Calculated properties

At the r²SCAN level, WCoPt$_2$ in I4/mmm shows a D(E$_F$) with spin-orbit interaction of 0.78 per eV per atom and a cohesion energy calculated with SO coupling of 5.77 eV/atom.
According to r²SCAN, Y$_2$Au$_3$Al$_4$Sn in P$\bar{4}$m2 has a D(E$_F$) with spin-orbit interaction of 0.30 per eV per atom.
At the r2SCAN+rVV10 level, PdPt3Se8 in R-3m shows a D(E$_F$) with spin-orbit interaction of 0.07 per eV per atom.
At the r2SCAN+rVV10 level, Sn5GeTe7 in C2/m shows a D(E$_F$) with spin-orbit interaction of 0.44 per eV per atom.
According to r²SCAN, Mn$_4$AuAlC$_2$ in P$\bar{6}$m2 has a D(E$_F$) with spin-orbit interaction of 0.17 per eV per atom.
At the r²SCAN level, Sr3Au4Zn2 in C2/m shows a D(E$_F$) with spin-orbit interaction of 0.47 per eV per atom.
According to r²SCAN, VCrRhPt in I$\bar{4}$m2 has a D(E$_F$) with spin-orbit interaction of 0.76 per eV per atom and a cohesion energy calculated with SO coupling of 5.05 eV/atom.
According to r²SCAN, TiNbSb in Pnma has a D(E$_F$) with spin-orbit interaction of 0.54 per eV per atom.